Computed values

## Ni7Ge in Fm-3m
HSE06 results
remark: doubtful
softest optical mode frequency at q = 0 (negative if unstable): 139.9 1/cm

## LaCuSe2 in R-3m, rhombohedral
PBEsol results
softest optical mode frequency at q = 0 (negative if unstable): 50.28 1/cm

## ScGaAlN3 in P6_3mc, hexagonal
r2SCAN results
softest optical mode frequency at q = 0 (negative if unstable): 63.60 1/cm
average κ_L at 300 K: 66.58 W/m·K
in-plane (⊥ c) lattice thermal conductivity at 300 K: 83.58 W/m·K
lattice thermal conductivity in the c direction at 300 K: 32.57 W/m·K
mean phonon thermal conductivity κ_ph at 300 K, excluding phonon-isotope scattering: 68.33 W/m·K

## La3AuGa2 in P4/mmm, tetragonal, -2.25% biaxial strain parallel to (001)
PBEsol results
softest optical mode frequency at q = 0 (negative if unstable): 49.22 1/cm

## CdIn2GeN4 in I-42m, tetragonal
PBEsol results
softest optical mode frequency at q = 0 (negative if unstable): 112.5 1/cm
average κ_L at 300 K: 35.39 W/m·K
in-plane (⊥ c) lattice thermal conductivity at 300 K: 36.77 W/m·K
lattice thermal conductivity in the c direction at 300 K: 32.61 W/m·K
mean phonon thermal conductivity κ_ph at 300 K, excluding phonon-isotope scattering: 37.37 W/m·K

## Sr2Ag2CoO2Se2 in I4/mmm, tetragonal
SevenNet-l3i5 (machine-learned potential) results
softest optical mode frequency at q = 0 (negative if unstable): -76.50 1/cm

## CaMgAu2 in P4/mmm, tetragonal
AM05 results
softest optical mode frequency at q = 0 (negative if unstable): 67.33 1/cm

## Ga2SbS4 in I4/m, tetragonal
GAM results
softest optical mode frequency at q = 0 (negative if unstable): -36.64 1/cm

## TeSe3O8 in Ama2, orthorhombic, under uniaxial strain of -2% in the [010] direction
HSE06+D3(BJ) results
softest optical mode frequency at q = 0 (negative if unstable): 28.07 1/cm

## BiGaF6 in R-3, rhombohedral, +0.5% biaxial strain parallel to (11-20)
PBE0+SOC results
softest optical mode frequency at q = 0 (negative if unstable): 72.14 1/cm

## CaNiRuSi2 in I-4m2, tetragonal, keeping the CaPdRuSi2 lattice
r2SCAN results
softest optical mode frequency at q = 0 (negative if unstable): 172.4 1/cm

## TiS2 in Pa-3, cubic
PBEsol results
softest optical mode frequency at q = 0 (negative if unstable): -122.7 1/cm

## Ba2Ag2S2Se in C2/m, monoclinic, -1.5% biaxial strain parallel to (001)
SevenNet-l3i5 (machine-learned potential) results
softest optical mode frequency at q = 0 (negative if unstable): 47.80 1/cm

## WC-type NbN, under uniaxial strain of -1% in the [11-20] direction
PET-OMat-S (machine-learned potential) results
softest optical mode frequency at q = 0 (negative if unstable): 520.2 1/cm

## NbZr2C in Cmcm
r2SCAN results
softest optical mode frequency at q = 0 (negative if unstable): 68.61 1/cm

## TlPF6 in R-3m, rhombohedral
PET-MAD-S 1.6 (machine-learned potential) results
softest optical mode frequency at q = 0 (negative if unstable): -51.01 1/cm